Simulation summary

formula, symmetry, theory, remark, result
Sc4Nb4TeO48P8S3, P1, r2SCANh, -, magnetic moment 0.00 μB per formula unit
AlTi2Si3, Amm2, r2SCAN+rVV10, -, total spin moment 0.00 μB/formula unit
SiPN3, P2_1, r2SCAN+rVV10, -, magnetic moment per formula unit 0.00 μB
Al2Ni3MgLi, I4mm, r²SCAN, -, magnetic moment 0.00 μB per formula unit
Fe3Y, R-3m, r²SCAN, -, total spin moment 6.53 μB per formula unit
TiLi4O4, Cmcm, r2SCAN+rVV10, -, magnetic moment 0.00 μB/formula unit
NiPtCo6, P-6m2, GGA-PBEsol, doubtful: the cell isn't fully relaxed, magnetic moment 10.88 μB/formula unit
RbLuCoO3, Cmcm, r2SCAN+U, -, total spin moment per formula unit 0.00 μB
Ga2AgLiPo4, I-4, HSE06+D3, -, net moment per formula unit 0.00 μB
Mg3YAsP2, R3m, r2SCAN+rVV10, -, total magnetic moment per formula unit 0.00 μB
Sc4As3Te, Cmmm, r2SCAN+rVV10, -, total magnetic moment 0.00 μB per formula unit
CrAlZn3N4, P1, r²SCAN, the magnetic order is undecided, total magnetic moment per formula unit 1.3 μB
Na2Bi2Al3F17, C2/m, r²SCAN, -, magnetic moment per formula unit 0.00 μB
RuSrO3, I4/mcm, GGA-PBEsol, -, total magnetic moment 1.60 μB per formula unit
stishovite (SiO2), -, r2SCAN+U, -, total spin moment 0.00 μB/formula unit
MnBa2SO6, P4/mmm, r2SCAN+rVV10, not the ground state, total magnetic moment 3.61 μB per formula unit
FeGa2Se4, P-42c, r2SCAN+rVV10, -, net magnetic moment 0.00 μB per formula unit
MnSnO3, R3c, GGA-PBE, not the ground state, magnetic moment per formula unit 4.97 μB
CuPd3, P-3m1, r²SCAN, the magnetic order is undecided, net moment per formula unit 0.43 μB
MoRbSbO6, Ima2, r²SCAN, -, net moment 0.00 μB/formula unit
CoIr2, Immm, GGA-PBEsol, doubtful, total spin moment 0.65 μB per formula unit
Sr2MnSn2O8, C2/m, r2SCAN+U, -, magnetic moment 0.00 μB/formula unit
Ga4ZnAs4S, R3m, HSE, -, total spin moment per formula unit 0.00 μB
AlTeI7, Pc, r2SCAN+D4, -, net moment 0.00 μB/formula unit
Cr2SSe, P3m1, PW91, another spin order may be lower, net moment per formula unit 8.00 μB
L12 MnNi3, -, GGA-PBEsol, -, total magnetic moment per formula unit 4.58 μB
La3GaN, R-3c, r²SCAN, -, total magnetic moment 0.00 μB per formula unit
L12 AlNi3, -, r2SCAN0, -, magnetic moment per formula unit 1.27 μB
FeCo11, P-3m1, r²SCAN, -, total spin moment 22.81 μB per formula unit
Ni6CrP, P4/mmm, MVS, "doubtful: the cells may be in different spin or electronic states, so their differences needn't come from the stated change; another spin order may be lower", total spin moment 6.19 μB per formula unit
CaSbO2I, I4mm, r2SCAN+rVV10, -, total spin moment 0.00 μB/formula unit
Na2IrNi, R3m, HSE06+D3(BJ), another spin order may be lower, magnetic moment per formula unit 1.27 μB